Simulation summary

| crystal | symmetry | functional | remark | EFM − E_AFM for the lowest antiparallel configuration (RPA) [meV per magnetic atom] |
|---|---|---|---|---|
| monoclinic ZnCrO5As | C2/c | derived from the RPA on the spins' coupling (on r2SCAN+U's orbitals) | - | 17 |
| triclinic VSb4O12 | P1 | derived from the RPA on the spins' coupling (on r2SCAN+U's orbitals) | too small to rank the orders | 0.0 |
| monoclinic V3O5 | P2/c | derived from the RPA on the spins' coupling (on r2SCAN+U's orbitals) | too small to rank the orders | -1 |